We ran DFT (r2SCAN) on CdZn₂Te₃ (No. 9) and found that its powder d is 49.6 pm/V, its largest d with pump and harmonic polarised alike is 68.2 pm/V and its Miller ratio is 0.161 pm/V.
We ran DFT (r2SCAN) on Na3MoO3F3 (R3) and found that its powder d is 1.20 pm/V, its largest d with pump and harmonic polarised alike is 2.16 pm/V and its Miller ratio is 0.399 pm/V.
We ran DFT (r2SCAN) on Ag2ZnSiS4 (Pmn21) and found that its powder d is 6.35 pm/V, its largest d with pump and harmonic polarised alike is 14.2 pm/V and its Miller ratio is 0.057 pm/V.
We ran DFT (r2SCAN) on Y₃VO₇ (No. 20) and found that its powder d is 0.78 pm/V, its largest d with pump and harmonic polarised alike is 1.07 pm/V and its Miller ratio is 0.010 pm/V.
When SbPS (No. 1) is calculated with DFT (r2SCAN), the powder d is 38.5 pm/V, the largest d with pump and harmonic polarised alike is 62.6 pm/V and the Miller ratio is 0.062 pm/V.
We ran DFT (r2SCAN) on ZnS (No. 186) and found that its powder d is 6.18 pm/V, its largest d with pump and harmonic polarised alike is 11.5 pm/V and its Miller ratio is 0.071 pm/V.
When BaSrAuAs (F-43m) is calculated with DFT (r2SCAN), the powder d is 34.9 pm/V, the largest d with pump and harmonic polarised alike is 47.7 pm/V, the refractive index is 4.064 and the Miller ratio is 0.009 pm/V.
When AlPS₄ (No. 112) is calculated with DFT (r2SCAN), the powder d is 6.25 pm/V, the largest d with pump and harmonic polarised alike is 8.54 pm/V and the Miller ratio is 0.202 pm/V.